We ran rev-vdW-DF2 on tetragonal Nb$_{3}$S$_{2}$ (space group I4/mmm) and found that its formation enthalpy is -0.81 eV per atom.
We ran rev-vdW-DF2 on BaB2F8 (space group P-3m1) and found that its formation enthalpy is -3.29 eV per atom.